Simulation summary

Cs<sub>4</sub>Sb<sub>2</sub>O<sub>5</sub> (space group Cm) by r2SCAN+rVV10 => number of 2p electrons per oxygen atom in filled states 5.1, oxygen 2p band centre (filled states only, valence band top at zero) -1.84 eV
ZrAuGa, slab model of the (110) surface, about 13 Å thick, with aluminum in place of the outermost gallium by r2SCAN meta-GGA => density of states N(E) averaged over approximately E<sub>F</sub> ± 0.2 eV 0.305 states/eV per atom
K<sub>2</sub>Tl<sub>2</sub>PtO<sub>6</sub> (space group C2/m) by r2SCAN meta-GGA => formation energy relative to the convex hull 0.0 meV per atom, cohesive energy 3.70 eV per atom, mass per unit volume 7.31 g/cc, formation energy E<sub>f</sub> calculated with spin–orbit coupling (SOC) -1.094 eV per atom
ScZr<sub>5</sub>Al<sub>2</sub> (space group Pbam) by r2SCAN meta-GGA => real part of the dielectric function at 633 nm -3.4, imaginary part of the dielectric constant at a wavelength of 633 nm 23
Ni<sub>6</sub>AlSi (space group P4/mmm) by r2SCAN meta-GGA => ⟨q<sub>Bader</sub>⟩(Ni) -0.41 e, ⟨q<sub>Bader</sub>⟩(Al) 2.02 e, ⟨q<sub>Bader</sub>⟩(Si) 0.41 e
Si<sub>0.81</sub>Ca<sub>0.19</sub>O<sub>1.455</sub>N<sub>0.237</sub> glass by r2SCAN+rVV10 (remark: a learned potential made the glass) => κ<sub>min</sub> (Cahill-Pohl, 300 K) 1.1 W/m·K, Cahill-Pohl minimum thermal conductivity at high temperature 1.3 W/m·K, longitudinal sound velocity 6.16 km s⁻¹, shear wave speed 3.55 km s⁻¹
Ti<sub>4</sub>TaZn<sub>5</sub> (space group P4/mmm) by r2SCAN meta-GGA => N(E<sub>F</sub>) including spin-orbit coupling 0.48 per eV per atom, E<sub>coh</sub> (SOC) 3.56 eV per atom
SrRu<sub>2</sub>Zn<sub>2</sub>C (space group P4/mmm) by r2SCAN meta-GGA => colour parameter L* 73, a* 1, CIE 1976 b* coordinate -3, CIE 1976 a,b chroma 3